DFT results

At the r²SCAN+rVV10 level, Ti2Te3 in P-31c shows a Bader partial charge averaged over Ti sites of 1.38 e and a Bader partial charge averaged over Te sites of -0.92 e. At the r²SCAN+rVV10 level, Ba2Rh2Ga in R-3m shows a relative change in magnetic moment per unit volumetric strain, (dM/M)/(dV/V) of -0.81 and a bulk modulus (K) of 18.8 GPa. According to r2SCAN, SrPd2Ag2Al in Cmmm has an ε_1 at 633 nm of -9.0 and a dielectric loss factor ε″ at 633 nm wavelength of 16. According to r2SCAN, the nitrogen self-interstitial complexed with gallium replacing aluminum in AlN has a complex binding energy for Ga_Al^0 + N_i^3+ ⇌ (Ga_Al–N_i)^3+ (energy cost of separating the pair) of 0.32 eV, a complex binding energy for Ga_Al^0 + N_i^2+ ⇌ (Ga_Al–N_i)^2+ (energy cost of separating the pair) of 0.14 eV, a complex binding energy for Ga_Al^0 + N_i^+ ⇌ (Ga_Al–N_i)^+ (energy cost of separating the pair) of 0.00 eV, a complex binding energy for Ga_Al^0 + N_i^0 ⇌ (Ga_Al–N_i)^0 (energy cost of separating the pair) of -0.06 eV, a complex binding energy for Ga_Al^0 + N_i^- ⇌ (Ga_Al–N_i)^- (energy cost of separating the pair) of -0.05 eV and a complex binding energy for Ga_Al^0 + N_i^3- ⇌ (Ga_Al–N_i)^3- (energy cost of separating the pair) of 0.02 eV. At the r²SCAN+U level, MnAmSbO6 in P-31c shows a Mn 3d electron count per atom (filled states) of 4.8, an occupied Mn 3d band centre relative to the VBM of -5.34 eV, an Am 6d electron count per atom (filled states) of 1.0, an occupied Am 6d band centre relative to the VBM of -4.72 eV, an Am 5f electron count per atom (filled states) of 6.2 and an occupied Am 5f band centre relative to the VBM of -0.83 eV. At the r2SCAN level, MgGaON in Pca21 shows a modulus of rigidity of 73.7 GPa, an E-modulus of 191 GPa, a lateral contraction ratio ν of 0.29, a density of 4.39 g/cc, a bulk modulus (K) of 154 GPa and a universal elastic anisotropy index of 0.09. At the r²SCAN + SOC level, BaSrAuN in Cmcm (remark: The undoped crystal's own electrons and holes change the coefficient by 10 μV/K or more up to 10¹⁹ per cm³ at 300 K, up to 10²⁰ at 600 K and up to 10²¹ at 900 K, and the second set's often at heavier doping and lower temperature too. Those values, of which some even have their sign reversed, hang on the gap, and on giving electrons and holes the same relaxation time. r2SCAN usually makes a gap too narrow) shows a n_i(300 K) of 9.7e+17 per cm³, a n_i(600 K) of 1.8e+19 per cm³ and a n_i(900 K) of 6.8e+19 per cm³. According to r2SCAN, Ti4NiIr in P4/mmm (remark: metallic, and in good metals electrons carry most of the heat) has a bulk/shear modulus ratio of 2.10, a longitudinal sound velocity v_L of 5.82 km/s, a shear wave velocity of 3.14 km/s, a mean acoustic wave velocity of 3.51 km/s, a θ_D of 425 K and a minimum lattice thermal conductivity κ_min of 1.1 W m⁻¹ K⁻¹.